Simulation summary

## magnetoplumbite-type strontium hexaferrite
r2SCAN with spin-orbit coupling, self-consistent results
MAE per unit volume K in r2SCAN with self-consistent spin-orbit coupling: 0.39 MJ/m³
E$_{MCA}$ per magnetic atom (self-consistent r2SCAN+SOC): 0.071 meV

## Fe$_4$C (Cmmm, No. 65)
r2SCAN with spin-orbit coupling, self-consistent results
MAE per unit volume K in r2SCAN with self-consistent spin-orbit coupling: 0.39 MJ/m³
E$_{MCA}$ per magnetic atom (self-consistent r2SCAN+SOC): 0.032 meV